According to DFT (r2SCAN), Al3Ni4Mg [R-3m, no. 166] has an elastic stiffness constant C11 of 285 GPa, an elastic stiffness constant C12 of 103 GPa, an elastic stiffness constant C13 of 75.9 GPa, an elastic stiffness constant C33 of 293 GPa, an elastic stiffness constant C44 of 62.6 GPa and an elastic stiffness constant C14 of -38.7 GPa. At the DFT (r2SCAN) level, NbAg2O3 [P-3, no. 147] shows a computed E_gap of 0.0 eV. At the DFT (r2SCAN) level, ordered ScPt2Ga0.5Al0.5 [P-3m1, no. 164] shows a Fermi-level DOS including spin-orbit effects of 0.56 per eV per atom. According to DFT (r2SCAN), Sr2Au3Sb [Fmmm] has a minimum Au–Sb interatomic distance of 2.74 angstrom, a nearest-neighbour Au–Au distance of 2.75 angstrom and a minimum Sr–Au interatomic distance of 3.36 angstrom. According to DFT (PBEsol), CdK2SiSe4 [I-4, no. 82] has an enthalpy of formation of -0.8 eV atom⁻¹. According to r²SCAN+rVV10, melt-quenched amorphous 74.2GeO2-25.8Ga2O3 (mol%) (remark: a learned potential made the glass) has a material density of 4.393 g/cm^3, a Young's modulus (Y) of 65.6 GPa, a mean cation coordination number of 4.37, a mean bond length of 1.821 angstrom and a ΔEf of -1.80 eV atom⁻¹. At the r²SCAN+U level, Mn3CoMgO8 [C2/m, no. 12] shows an energy above hull (E_hull) of 80 meV/atom and a D_calc of 4.47 g/cm^3. According to HSE06+SOC, valence-band holes in Bi3Mg3La [R-3, no. 148] has a S (900 K, doping 1e+18 cm⁻³) of 103 μV K⁻¹, a S (900 K, doping 1e+19 cm⁻³) of 212 μV K⁻¹ and a S (900 K, doping 1e+20 cm⁻³) of 158 μV K⁻¹. According to r²SCAN with HSE06 band edges, BP(001) with a Cu overlayer (remark: this method failed a lab check: a barrier's change between two contacts on one III–V crystal; this method failed a lab check: a barrier's change between two nitrides or other such compounds on Si or Ge) has an n-type SBH of 1.17 eV and a p-type SBH of 0.78 eV. According to r²SCAN+rVV10 with HSE06 band edges, N on the Se site in Al2MgSe4 [R-3m, no. 166] (6c site at fractional coordinates (0, 0, 0.12), growth optimized for forming this defect) (remark: further charges may be stable) has a formation energy in the -1 charge state with the Fermi level at the valence band maximum of 2.55 eV. According to DFT (r2SCAN), LiGaCl3 [Pnma] has a mean Bader effective charge QB of Li of 0.92 e, a mean Bader effective charge QB of Ga of 1.16 e and a mean Bader effective charge QB of Cl of -0.69 e. According to r²SCAN+SOC, SnPbTe2 [R-3m, no. 166] (remark: The undoped crystal's own electrons and holes change the coefficient by 10 μV/K or more up to 10¹⁸ per cm³ at 300 K, up to 10¹⁹ at 600 K and up to 10²⁰ at 900 K, and the second set's often at heavier doping and lower temperature too. Those values hang on the gap, and on giving electrons and holes the same relaxation time. r2SCAN usually makes a gap too narrow. HSE06 gives these bands a gap of 0.06 eV) has an intrinsic electrical conductivity in the a direction divided by the relaxation time at 300 K of 0.56 ×10¹⁸ per Ω m s, an intrinsic electrical conductivity in the a direction divided by the relaxation time at 600 K of 2.6 ×10¹⁸ per Ω m s, an intrinsic electrical conductivity in the a direction divided by the relaxation time at 900 K of 7.0 ×10¹⁸ per Ω m s, an undoped conductivity σ along lattice vector c divided by scattering time τ at 300 K of 0.54 ×10¹⁸ per Ω m s, an undoped conductivity σ along lattice vector c divided by scattering time τ at 600 K of 2.6 ×10¹⁸ per Ω m s and an undoped conductivity σ along lattice vector c divided by scattering time τ at 900 K of 7.2 ×10¹⁸ per Ω m s. According to PET-OMat-S (machine-learned potential), ordered PtSi0.5Ge1.5 [P3m1, no. 156] (lattice fixed to that of Sn2SiGe3) (remark: doubtful: a control may not isolate what it is meant to, or may not be quite as described) has a lowest optical phonon frequency at Γ (imaginary shown as negative) of 14.31 cm^-1. According to r²SCAN shifted to the HSE06 gap, Sr2FeCrAsO3 [P4/nmm] has a n⊥c (λ = 589 nm) of 3.57 and a c-axis refractive index at 589 nm of 2.91. According to r²SCAN+rVV10, C10H6N2S2 [C2/c, no. 15] has a modulus of elasticity in shear of 6.2 GPa, a Young's modulus (Y) of 16.1 GPa, a negative ratio of transverse to axial strain of 0.31, a D_calc of 1.68 g/cm^3, a modulus of hydrostatic compression of 13.3 GPa and a universal anisotropy index (5G_V/GR + KV/KR − 6) of 4.2. According to rev-vdW-DF2, (SOF3)(BF4) [P3m1] has a V/N of 19 Å^3/atom. At the hybrid DFT (HSE06) level, ordered MnSi0.5Ge0.5 [P21, no. 4] (ε_biax = +1.6% in the (001) plane, all other strains zero) shows a computed E_gap of 0.0 eV. According to DFT (r2SCAN), the Ti6C3N2 (10-1) surface [C2/m, no. 12] (top layer Ti, then Ti4C3N2) has a work function Φ of 3.5 eV. According to DFT (r2SCAN), Sr3N2 [R-3c, no. 167] has a N quadrupolar coupling magnitude of 0.569 MHz and a highest-frequency N NQR line of 0.427 MHz. At the DFT (r2SCAN) level, the Nb 3d XPS peak of palmierite-type Nb2Ba3O8 [R-3m, no. 166] (reference: niobium, in space group 229) shows a core-electron binding energy (CEBE) measured from the VB top of 203.43 eV, a XPS binding energy shift of 1.13 eV, an initial-state term of the binding energy shift ΔEB of -1.18 eV and a screening correction to the initial-state core-level shift of 2.31 eV. At the hybrid DFT (HSE06) level, Sr2P3 [P21/c, no. 14] shows a computed smallest valence-to-conduction band separation at the same k-point of 1.77 eV and a computed electronic band gap Eg with SOC included of 1.69 eV. According to DFT (r2SCAN), SnHgCu2Se2S2 [Fmm2, no. 42] (at 300 kelvin) has a 50% thermal conductivity accumulation frequency at 100 nm grain size of 35 cm^-1 and a 90% thermal conductivity accumulation frequency at 100 nm grain size of 96 cm^-1. According to r²SCAN+rVV10, Pm-3m YB6(110) on C2/m Ga2O3(100) has a shortest film–substrate distance of 1.54 angstrom and an interface dipole potential of 1.90 eV. According to r²SCAN+rVV10, CsAtCl6 [R-3m, no. 166] has a Cl-site Vzz of 22.2 ×10²¹ V/m², an EFG asymmetry (Cl) of 0.12, a Cl quadrupolar coupling magnitude of 43.9 MHz and a highest-frequency Cl NQR line of 22.0 MHz.